DFT results

- Zr2N2Se (P63/mmc): r²SCAN's bands fitted to HSE06's (with spin-orbit coupling) band gap used in the calculation (HSE06 with spin-orbit coupling) 1.11 eV
- KYTe$_2$ (R$\bar{3}$m): r²SCAN's bands fitted to HSE06's (with spin-orbit coupling) band gap used in the calculation (HSE06 with spin-orbit coupling) 1.66 eV
- HgAs$_2$ (P4$_3$2$_1$2): r²SCAN's bands fitted to HSE06's (with spin-orbit coupling) band gap used in the calculation (HSE06 with spin-orbit coupling) 0.91 eV
- Y$_3$AlO$_6$ (Cmc2$_1$): r²SCAN's bands fitted to HSE06's (with spin-orbit coupling) band gap used in the calculation (HSE06 with spin-orbit coupling) 6.10 eV
- Ag3AuIn2Ga2Te8 (P2): r²SCAN's bands fitted to HSE06's (with spin-orbit coupling) band gap used in the calculation (HSE06 with spin-orbit coupling) 0.67 eV
- NaSrAs (P-62m): r²SCAN's bands fitted to HSE06's (with spin-orbit coupling) band gap used in the calculation (HSE06 with spin-orbit coupling) 1.56 eV
- BaSn$_3$S$_4$ (P2$_1$/c), temperature: 900, bands: hse06, carriers: holes, doping: 19: r²SCAN's bands fitted to HSE06's (with spin-orbit coupling) band gap used in the calculation (HSE06 with spin-orbit coupling) 1.38 eV
- anorpiment (As$_2$S$_3$): r²SCAN's bands fitted to HSE06's (with spin-orbit coupling) band gap used in the calculation (HSE06 with spin-orbit coupling) 2.62 eV